1. monoclinic sodium gallium bromide (NaGaBr3) (space group P21/m, No. 11): r²SCAN+rVV10 hole mass (at 10° from c) 1.5 m_e, hole mass (along b) 8.7 m_e, hole mass (at 10° from the normal to the bc plane) 14 m_e
2. monoclinic K2(OH)Cl (space group P21/m, No. 11): r2SCAN meta-GGA hole mass (along b) 12 m_e
3. rhombohedral Rb2TiTeO6 (space group R3, No. 146): r2SCAN meta-GGA hole mass (in the ab plane) 14 m_e, hole mass (along c) 15 m_e
4. orthorhombic caesium sulfate (space group Pnma, No. 62): r2SCAN meta-GGA hole mass (along a) 5.5 m_e, hole mass (along b) 17 m_e
5. rhombohedral calcium manganese indium chloride (CaMnIn2Cl6) (space group R-3, No. 148): r²SCAN+U+rVV10 hole mass (in the ab plane) 3.6 m_e, hole mass (along c) 1.2 m_e
6. In2TeSe4 (space group I4/m): r²SCAN+rVV10 hole mass (in the ab plane) 1.4 m_e, hole mass (along c) 2.1 m_e
7. C20S2F14 (space group C2/m): r²SCAN+rVV10 hole mass (along a) 4.6 m_e, hole mass (along b) 5.2 m_e
8. C8H10N2O7S (space group P-1): r²SCAN+rVV10 hole mass (along a) 2.6 m_e
9. tetragonal lead tin sulfide (Pb4SnS5) (space group I4/mmm, No. 139): r²SCAN+rVV10 hole mass (in the ab plane) 0.14 m_e, hole mass (along c) 0.23 m_e
10. triclinic C9H10N3O9Sm (space group P-1, No. 2): r²SCAN+rVV10 hole mass (along c) 3.3 m_e, hole mass (at 4° from the normal to the bc plane) 42 m_e
11. Li3Sr2NbN4 (space group Pnnm): r2SCAN meta-GGA hole mass (along c) 0.90 m_e, hole mass (along b) 3.2 m_e, hole mass (along a) 9.6 m_e
12. C22H12N6NiS4 (space group P-1): r²SCAN+rVV10 hole mass (at 9° from [10−1]) 0.99 m_e, hole mass (at 24° from the normal to the ac plane) 4.8 m_e
13. triclinic silver cobalt fluoride (AgCoF3) (space group P-1, No. 2): r²SCAN+U hole mass (at 22° from [11−1]) 5.5 m_e, hole mass (at 11° from [1−10]) 7.3 m_e, hole mass (at 10° from [011]) 13 m_e
14. Cs3VCl6·4H2O (space group Immm): r²SCAN+U hole mass (along b) 8.4 m_e, hole mass (along a) 25 m_e
15. trigonal lithium manganese plutonium oxide (LiMnPuO6) (space group P-31c, No. 163): r2SCAN meta-GGA hole mass (in the ab plane) 8.4 m_e, hole mass (along c) 5.9 m_e
16. orthorhombic Ba2GeSe4 (space group Ama2, No. 40): r²SCAN+rVV10 hole mass (along c) 1.2 m_e, hole mass (along a) 1.4 m_e, hole mass (along b) 1.8 m_e